Computed values

BaSr3Cl4Br4 [I4mm, no. 107]; SG4; average ε∞ 3.152; zero-frequency electronic refractive index (directional average) 1.775; ne − no -0.010
Ba5P4 [Cmce, no. 64], +3% biaxial (001) strain at constant perpendicular cell length; DFT-PBEsol (remark: doubtful); average ε∞ 9.740; zero-frequency electronic refractive index (directional average) 3.121
RbVOBr2Cl2 [C2]; DFT-r2SCAN (remark: doubtful); average ε∞ 3.533; zero-frequency electronic refractive index (directional average) 1.880
PbGa2Se2Te2 [Cccm, no. 66]; DFT-r2SCAN; average ε∞ 10.05; zero-frequency electronic refractive index (directional average) 3.171
RbCsAg3AuSb2 [Cm]; DFT-PBEsol (remark: doubtful); average ε∞ 12.38; zero-frequency electronic refractive index (directional average) 3.518
Ba2La4S7O [R3m, no. 160]; DFT-r2SCAN; average ε∞ 4.549; zero-frequency electronic refractive index (directional average) 2.133; ne − no 0.023
Ba4RhAsBrCl [P2/m, no. 10], under uniaxial strain of -1% in the [010] direction; DFT-r2SCAN (remark: doubtful); average ε∞ 6.443; zero-frequency electronic refractive index (directional average) 2.538
Zn4O3S [I-42m, no. 121]; DFT-PBEsol (remark: doubtful); average ε∞ 5.868; zero-frequency electronic refractive index (directional average) 2.422
CuAl3P2Se2 [P-4m2], +1% biaxial strain in the (001) plane; DFT-r2SCAN (remark: doubtful); average ε∞ 7.173; zero-frequency electronic refractive index (directional average) 2.678
Ga4Al2As5P [Cm]; DFT-r2SCAN; average ε∞ 9.707; zero-frequency electronic refractive index (directional average) 3.116
Cu2GaBTe4 [I-4, no. 82], under uniaxial strain of +1% in the [100] direction; DFT-PBEsol (remark: doubtful); average ε∞ 13.20; zero-frequency electronic refractive index (directional average) 3.633
LiScRhSb [F-43m, no. 216]; HLE16 (remark: doubtful); average ε∞ 20.70; zero-frequency electronic refractive index (directional average) 4.550